Computed values

KLiS [P4/nmm] was studied in r2SCAN+rVV10, where its bulk modulus equals 32 GPa.
Within r2SCAN with spin–orbit coupling, conduction-band electrons in K3SiTe3 [#12] is found to have a S at carrier concentration 1e+18 cm⁻³ and T = 300 K of -489 μV/K, a S at carrier concentration 1e+19 cm⁻³ and T = 300 K of -294 μV/K, a S at carrier concentration 1e+20 cm⁻³ and T = 300 K of -125 μV/K and a S at carrier concentration 1e+21 cm⁻³ and T = 300 K of -31 μV/K.
Zr4Ge2CN [P-3m1] was studied in r²SCAN, where its main component Vzz of the EFG tensor at N equals -0.15 ×10²¹ V/m², its EFG asymmetry parameter η at the N site equals 0.00, its N quadrupolar coupling constant CQ (absolute value) equals 0.074 MHz and its position of the highest-frequency peak in the nitrogen NQR spectrum equals 0.056 MHz.
Within DD-RSH-CAM, ZrCaSiGeO7 [#1] is found to have a calculated VBM–CBM gap of 8.19 eV.
WAl2O6 [#162] was studied in r2SCANh, where its ΔEf equals -2.83 eV per atom.
Within rVV10, Sn2ZrSe6 [#12] is found to have a mean atomic volume of 26.9 Å³ per atom.
Within r2SCAN (on a learned potential's structures, which DFT didn't relax again where its forces were small, with any size correction from that potential's own relaxations), Al2Ga2SiO8 [#12] (ion: H, by: interstitial, directions: 3) is found to have an activation barrier for interstitial hydrogen migration in three dimensions of 1.97 eV.
Within HSE06, PdCsCl3 [#221] is found to have a calculated VBM–CBM gap of 1.39 eV.
Within HSE06 with spin–orbit coupling, conduction-band electrons in ordered Mg0.125Cd0.875Te [#216] is found to have a S at carrier concentration 1e+18 cm⁻³ and T = 600 K of -307 μV/K and a S at carrier concentration 1e+19 cm⁻³ and T = 600 K of -133 μV/K.
Within r2SCAN+rVV10, BiSbTe3 [R3m] is found to have a density of 6.95 g cm⁻³, an E_compound − E_competing phases of 2 meV atom⁻¹ and a crystal binding energy relative to isolated atoms of 2.74 eV per atom.
Within r²SCAN, NaAgAs2O6 [C2/c] is found to have a calculated VBM–CBM gap of 1.71 eV.
InZn2AuSr [#44] was studied in r²SCAN, where its real part ε1 of the complex permittivity for 633 nm light equals -15 and its ε2 at 633 nm equals 16.